| Crystal | Space group | System | Functional | Result |
|---|---|---|---|---|
| FeMn | P4/mmm | - | r2SCAN | average linear thermal expansion coefficient at 300 K 9.433 ppm/°C; mode-averaged Grüneisen parameter at T = 300 K 2.270; molar heat capacity at constant pressure and 300 K 48.88 J/(mol K); absolute entropy at 298.15 K 55.82 J/(mol K) |
| Ag2MnSe3 | C2/c | - | r2SCAN | formation energy relative to the convex hull 70 meV atom⁻¹; cohesive energy per atom 3.09 eV per atom; total DOS at the Fermi energy 0.37 per eV per atom; γ_bare 5.28 mJ/(mol K²); ρ 6.42 g cm⁻³ |
| Ba₂O₆TeZn | Fm-3m | - | r2SCAN | CV at 50 K 42 J/(mol K); CV at 100 K 102 J/(mol K); CV at 200 K 171 J/(mol K); CV at 298 K 204 J/(mol K); CV at 600 K 236 J/(mol K); CV at 1000 K 244 J/(mol K) |
| B₄Os₃Sc | Cmcm | - | a learned potential, quasi-harmonic to first order, at constant pressure, without any electrons' part, on a structure that the potential relaxed and DFT didn't | molar heat capacity Cp at 300 K using a machine-learning force field 151.2 J/(mol K) |
| Ge₂O₈SiSn | Cmmm | - | PET-OMAD-S (machine-learned potential) | softest optical mode frequency at q = 0 (negative if unstable) 130.1 1/cm; average linear thermal expansion coefficient at 300 K 5.602 ppm/°C; mode-averaged Grüneisen parameter at T = 300 K 1.246; molar heat capacity at constant pressure and 300 K 207.5 J/(mol K); absolute entropy at 298.15 K 168.8 J/(mol K) |
| Au₈Al₃ in which Ag and In respectively replace 3 of 32 Au and 5 of 12 Al atoms | - | - | r2SCAN | relative formation volume -3.49 %; ΔfH -0.222 eV/atom; reaction energy for formation from competing phases 0.0016 eV/atom |
| Ag₂NiO₄Rh | P2/m | - | r2SCAN+U | formation energy relative to the convex hull 0.0 meV atom⁻¹; total DOS at the Fermi energy 0.40 per eV per atom; γ_bare 7.52 mJ/(mol K²); ρ 7.46 g cm⁻³ |
| Co₂P₂Zr | I4/mmm | - | PBEsol+DMFT | Sommerfeld coefficient γ 18.300 mJ/(mol K²) |
| Ti5Pd9P7 | Amm2 | - | r2SCAN | formation energy relative to the convex hull 9 meV atom⁻¹; cohesive energy per atom 4.86 eV per atom; total DOS at the Fermi energy 0.43 per eV per atom; γ_bare 21.2 mJ/(mol K²); ρ 7.71 g cm⁻³ |
| BiCu₃Se₄ | Pmn2₁ | - | r2SCAN | formation energy relative to the convex hull 47 meV atom⁻¹; cohesive energy per atom 3.23 eV per atom; total DOS at the Fermi energy 0.76 per eV per atom; γ_bare 14.32 mJ/(mol K²); ρ 6.37 g cm⁻³; ΔEf with SOC -0.202 eV per atom |
| Be₃CoMo₂ | P6₃/mmc | - | r2SCAN, harmonic | entropy of lattice vibrations at 298 K at the r2SCAN level 106.2 J/(mol K); frequency of the top phonon branch at Γ at the r2SCAN level, ignoring LO-TO splitting 646 1/cm; r²SCAN minimum phonon frequency (negative if imaginary, otherwise set to 0) 0 1/cm; frequency of the lowest-lying optic mode at the Brillouin-zone centre (r²SCAN, imaginary taken as negative) 153 1/cm; mean vibrational frequency from the r²SCAN functional 355 1/cm; zero-point energy (r2SCAN) 66.1 meV atom⁻¹ |
| LuTi2Ga4 | I4/mmm | +2.4% uniaxial strain along [001] | PBEsol+DMFT | Sommerfeld coefficient γ 17.549 mJ/(mol K²) |
| Cu₂RhSe₄ (0 0 1) surface | P2/m | 17.1 Å film | PBEsol+DMFT | Sommerfeld coefficient γ 7.168 mJ/(mol K²) |
| BiNiZr | F-43m | - | r2SCAN | formation energy relative to the convex hull 88 meV atom⁻¹; cohesive energy per atom 4.58 eV per atom; total DOS at the Fermi energy 0.65 per eV per atom; γ_bare 4.59 mJ/(mol K²); ρ 9.81 g cm⁻³; ΔEf with SOC -0.328 eV per atom |
| Ca₂PPd | P2₁/m | - | r2SCAN | formation energy relative to the convex hull 120 meV atom⁻¹; cohesive energy per atom 3.90 eV per atom; total DOS at the Fermi energy 0.59 per eV per atom; γ_bare 5.52 mJ/(mol K²); ρ 3.94 g cm⁻³ |
| Ag₃CsHo₂Te₅ | Cmcm | - | r2SCAN+rVV10 | S_vib at 50 K 116 J/(mol K); S_vib at 100 K 257 J/(mol K); S_vib at 200 K 431 J/(mol K); S_vib at 298 K 538 J/(mol K); S_vib at 600 K 728 J/(mol K); S_vib at 1000 K 868 J/(mol K) |